AgBi₂Se₃Cl (space group #11), Ag vacancy
functional: DD-RSH-CAM
(−1/+1) CTL above the VBM: 0.20 eV
(−1/+1) CTL below the CBM: 0.97 eV

ordered InAs₀.₈₇₅P₀.₁₂₅ (space group #216), P on the In site, Wyck. 16e, frac. coords [0.13, 0.13, 0.13]
functional: r2SCAN+rVV10 with HSE06 band edges
remark: further charges may be stable
(+1/+2) CTL above the VBM: 0.43 eV
(+1/+2) CTL below the CBM: 0.10 eV

SrLaGa₃O₇ (space group #35), Ga vacancy, Wyck. 4e, frac. coords [0, 0.36, 0.54]
functional: HSE06
(−1/0) CTL above the VBM: 2.26 eV
(−1/0) CTL below the CBM: 2.78 eV
(−2/−1) CTL above the VBM: 2.51 eV
(−2/−1) CTL below the CBM: 2.53 eV
(−3/−2) CTL above the VBM: 2.62 eV
(−3/−2) CTL below the CBM: 2.42 eV

AgGeSbO₅ (space group #15), W substitutional on Sb
functional: HSE06
(0/+1) CTL above the VBM: 2.06 eV
(0/+1) CTL below the CBM: 0.04 eV

HgRh2Se4 (space group Fd-3m), N on Se's site
functional: r2SCAN with HSE06 band edges
(0/+1) CTL above the VBM: 0.34 eV
(0/+1) CTL below the CBM: 0.61 eV
(−1/0) CTL above the VBM: 0.41 eV
(−1/0) CTL below the CBM: 0.54 eV

zinc-blende BeSe (space group F-43m), V on Be's site
functional: HSE06
(0/+1) CTL above the VBM: 1.49 eV
(0/+1) CTL below the CBM: 2.00 eV
(−1/0) CTL above the VBM: 3.45 eV
(−1/0) CTL below the CBM: 0.04 eV

monoclinic hafnium dioxide (space group #14), Pd interstitial
functional: DD-RSH-CAM
(0/+1) CTL above the VBM: 4.06 eV
(0/+1) CTL below the CBM: 2.81 eV
(−2/0) CTL above the VBM: 5.74 eV
(−2/0) CTL below the CBM: 1.13 eV

CaGaO(BO3) (space group Ccc2), O vacancy, site 8d at 0.15 0.37 0.73
functional: HSE06
remark: further charges may be stable
(0/+2) CTL above the VBM: 3.34 eV
(0/+2) CTL below the CBM: 2.52 eV

CdIn4P4Se (space group R3m), N on Se's site
functional: r2SCAN+rVV10 with HSE06 band edges
(−1/0) CTL above the VBM: 0.06 eV
(−1/0) CTL below the CBM: 1.19 eV

K2AgSb3O9 (space group Pn-3), Sb on Ag's site
functional: r2SCAN with HSE06 band edges
remark: further charges may be stable
(+1/+2) CTL above the VBM: 1.47 eV
(+1/+2) CTL below the CBM: 1.45 eV

ordered Cd₀.₅Zn₀.₅Se (space group #31), Pm substitutional on Cd
functional: r2SCAN+rVV10 with HSE06 band edges
remark: 4f levels left out
(0/+1) CTL above the VBM: 1.83 eV
(0/+1) CTL below the CBM: 0.02 eV

rutile (titanium(IV) oxide), H-vacancy pair (Hᵢ–V_O)
functional: HSE06
remark: sensitive to the host's soft mode; v_O–H_i(+3) may not be converged; the atom fills the vacancy
(+1/+3) CTL above the VBM: 2.66 eV
(+1/+3) CTL below the CBM: 0.72 eV

amorphous lanthanum-oxygen (40 at.% La and 60 at.% O), Rh substitutional on La, mean value for the sites sampled
functional: HSE06
remark: this method failed its lab check; a learned potential made the glass
(0/+1) CTL above the VBM: 1.51 eV
(0/+1) CTL below the CBM: 3.26 eV
(−1/0) CTL above the VBM: 2.22 eV
(−1/0) CTL below the CBM: 2.55 eV
(−2/−1) CTL above the VBM: 3.02 eV
(−2/−1) CTL below the CBM: 1.75 eV

La₄Si₂O₇Se₃ (space group #141), Zr substitutional on La, Wyckoff site 16h, x = 0, y = 0.01, z = 0.33
functional: HSE06
(−2/−1) CTL above the VBM: 3.25 eV
(−2/−1) CTL below the CBM: 0.08 eV

Y₃AlO₆ (space group #36), Y vacancy, 8b site (0.19, 0.39, 0.04)
functional: r2SCAN with HSE06 band edges
(+1/+2) CTL above the VBM: 0.50 eV
(+1/+2) CTL below the CBM: 5.58 eV
(0/+1) CTL above the VBM: 1.11 eV
(0/+1) CTL below the CBM: 4.97 eV
(−1/0) CTL above the VBM: 1.45 eV
(−1/0) CTL below the CBM: 4.62 eV

Li₃Zn₂SbO₆ (space group #12), Zn vacancy
functional: HSE06
remark: further charges may be stable
(−2/+2) CTL above the VBM: 0.80 eV
(−2/+2) CTL below the CBM: 3.75 eV

NaPr(SeO4)2 (space group P-1), Na on Pr's site
functional: r2SCAN with HSE06 band edges
remark: further charges may be stable; 4f levels left out
(−2/−1) CTL above the VBM: 2.28 eV
(−2/−1) CTL below the CBM: 3.50 eV

chalcopyrite BeSnAs₂, native As interstitial
functional: r2SCAN with HSE06 band edges
(+1/+2) CTL above the VBM: 0.02 eV
(+1/+2) CTL below the CBM: 1.31 eV
(0/+1) CTL above the VBM: 0.25 eV
(0/+1) CTL below the CBM: 1.08 eV
(−1/0) CTL above the VBM: 0.68 eV
(−1/0) CTL below the CBM: 0.66 eV

CdTe (cadmium(II) telluride), vacancy-As pair (V_Cd–As_Te)
functional: r2SCAN
remark: As_Te–v_Cd(+2) can rearrange into a lower defect; the host may rearrange around As_Te–v_Cd(-1); As_Te–v_Cd can rearrange into a lower defect
(−1/+2) CTL above the VBM: 0.34 eV

Sr₃AlP₃ (space group #64), H interstitial
functional: DD-RSH-CAM
(−1/+1) CTL above the VBM: 1.57 eV
(−1/+1) CTL below the CBM: 0.44 eV

ordered Cd₀.₅Zn₀.₅Te (space group #122), H interstitial
functional: DD-RSH-CAM
(−1/+1) CTL above the VBM: 1.30 eV
(−1/+1) CTL below the CBM: 1.01 eV

Pr2(HPO3)3·H2O (space group P21/c), interstitial O
functional: DD-RSH-CAM
remark: 4f levels left out
(−2/−1) CTL above the VBM: 5.77 eV
(−2/−1) CTL below the CBM: 4.04 eV

NaLi₃SiO₄ (space group #88), Li on the Si site
functional: HSE06
remark: further charges may be stable
(+1/+2) CTL above the VBM: 0.77 eV
(+1/+2) CTL below the CBM: 5.71 eV
(0/+1) CTL above the VBM: 1.93 eV
(0/+1) CTL below the CBM: 4.55 eV
(−1/0) CTL above the VBM: 2.18 eV
(−1/0) CTL below the CBM: 4.29 eV

Ti₂O(PO₄)₂ (space group #2), Ta substitutional on Ti, 2i site at (0.28, 0.77, 0.15)
functional: HSE06
remark: further charges may be stable
(0/+1) CTL above the VBM: 3.97 eV
(0/+1) CTL below the CBM: 0.82 eV

ZnGa₂SiAs₄ (space group #121), Mg substitutional on Ga
functional: r2SCAN with HSE06 band edges
(−1/0) CTL above the VBM: 0.02 eV
(−1/0) CTL below the CBM: 1.66 eV

Sc₃InS₆ (space group #146), S on the In site
functional: r2SCAN with HSE06 band edges
(0/+1) CTL above the VBM: 0.94 eV
(0/+1) CTL below the CBM: 1.46 eV
(−1/0) CTL above the VBM: 0.97 eV
(−1/0) CTL below the CBM: 1.43 eV

Ba₂YGaTe₅ (space group #36), Te vacancy, position 4a, x/a = 0, y/b = 0.5, z/c = 0.92
functional: HSE06
remark: further charges may be stable
(0/+2) CTL above the VBM: 0.47 eV
(0/+2) CTL below the CBM: 0.61 eV

Sr₄Cu₂O₇ (space group #14), N substitutional on O, position 2a, x/a = 0, y/b = 0, z/c = 0
functional: r2SCAN with HSE06 band edges
(+1/+2) CTL above the VBM: 0.85 eV
(+1/+2) CTL below the CBM: 1.33 eV
(0/+1) CTL above the VBM: 1.24 eV
(0/+1) CTL below the CBM: 0.93 eV

Tm₄O₄(BO₃)Cl (space group #14), N substitutional on O, Wyck. 4e, frac. coords [0.27, 0.11, 0.96]
functional: DD-RSH-CAM
remark: 4f levels left out
(−1/0) CTL above the VBM: 3.61 eV
(−1/0) CTL below the CBM: 4.46 eV

Hg₂Ge₂AsP₃ (space group #5), P vacancy, 4c site (0.25, 0.24, 0.28)
functional: r2SCAN with HSE06 band edges
remark: further charges may be stable
(−1/0) CTL above the VBM: 0.14 eV
(−1/0) CTL below the CBM: 0.35 eV

K₃PaSn₂S₆ (space group #12), Sn on the K site, at (x, y, z) = (0, 0.32, 0), Wyckoff 4g
functional: r2SCAN+rVV10 with HSE06 band edges
remark: further charges may be stable
(0/+1) CTL above the VBM: 1.50 eV
(0/+1) CTL below the CBM: 0.56 eV

rutile SnO2 (space group P42/mnm), In on Sn's site next to Zn on Sn's site
functional: r2SCAN
remark: the host may rearrange around In_Sn–Zn_Sn(0); the host may rearrange around In_Sn–Zn_Sn(-1)
(−1/0) CTL above the VBM: 0.38 eV